Computed values

Task: estimate the PET-OMAD-S (machine-learned potential) result for Ba2ZnIn (space group Fm-3m).
Answer: volume 34.8 A^3/atom

Q: What does DFT-PBEsol give for v_O× (site 2 of 4) in O₈SiTi₃ (space group P2/m) (48-atom cell, from the pure elements) (remark: doubtful)?
A: The E_form is 4.83 eV.

Q: What does r²SCAN+U give for MgCoFe2Ti3(PO4)6 (space group P1)?
A: The hull distance is 50 meV atom⁻¹ and the ρ is 3.35 g/cc.

Task: estimate the DFT-PBEsol result for SrMg2BiSb (space group Cmcm).
Answer: ΔE_f -0.60 eV/atom

Task: estimate the DFT (r2SCAN) result for the (210) surface of V2WO6 (space group P42/mnm).
Answer: surface energy γ 1.19 J m-2

Task: estimate the DFT (r2SCAN) result for Cr₂NiSe₄ (space group C2/m).
Answer: energy offset ΔE to the next same-spin valence band 0.03 eV

Q: What does r²SCAN+rVV10 give for monoclinic Gd₃BiO₃(201̄)/α-CaF₂(111)?
A: The interface separation energy is 1.08 J m-2, the shortest interfacial contact distance is 2.25 Å and the interface dipole (ID) is 2.76 eV.

Q: What does DFT-PBEsol give for S₂SeTeZn₄ (space group I4̄) (remark: without LO-TO splitting)?
A: The highest Γ-point phonon frequency is 306 1/cm.

Task: estimate the r²SCAN with HSE06 band edges result for Al on Ge's site in Ba2ZnGe2O7 (space group P-421m).
Answer: zero-phonon energy for electron capture at a centre of charge 0 3.38 eV, lattice reorganization energy λ (e⁻ capture, initial q = 0) 1.10 eV, average phonon energy ⟨ħω⟩ for electron trapping at a defect of charge 0 50 meV, lower limit of the Huang-Rhys parameter for electron capture at q = 0 21.7, configuration-coordinate crossing-point barrier for electron capture by the 0 charge state 1.19 eV and emission peak energy for radiative electron capture in charge state 0 2.28 eV

Q: What does r²SCAN+U give for CeCs₂Cu₃F₁₂ (space group R3̄m)?
A: The ΔE_f is -2.75 eV/atom.

Task: estimate the r²SCAN with HSE06 band edges result for v_Ba in BABF (space group P6̄2c) (in the growth that favours it most).
Answer: defect formation energy of the +1 charge state for E_F at the valence band edge 5.08 eV, defect formation energy of the -1 charge state for E_F at the valence band edge 6.54 eV and defect formation energy of the -2 charge state for E_F at the valence band edge 8.81 eV

Q: What does r²SCAN shifted to the HSE06 gap give for AcK₃O₉U₂ (space group P3̄m1)?
A: The long-wavelength refractive index is 1.95, the optical permittivity ε_opt is 3.79, the refractive index at 589 nm is 2.00, the static electronic birefringence is 0.004, the birefringence at 589 nm is 0.004 and the Abbe number is 25.